Simulation summary

Q: What does r2SCAN give for BLaS₃ (Pna2₁) (remark: signs depend on the cell's orientation)?
A: The 42 component of the linear electro-optic tensor r is -4.61 pm/V, the 23 component of the linear electro-optic tensor r is -3.52 pm/V, the 33 component of the linear electro-optic tensor r is 2.45 pm/V, the 13 component of the linear electro-optic tensor r is -0.07 pm/V and the 51 component of the linear electro-optic tensor r is -0.05 pm/V.

Q: What does r2SCAN+rVV10 give for BaLuAgTeS2 (P21/m)?
A: The E_above_hull is 33 meV per atom, the cohesion energy is 4.89 eV per atom, the mass density is 6.53 g/cm³ and the ΔH_f (incl. SOC) is -1.778 eV per atom.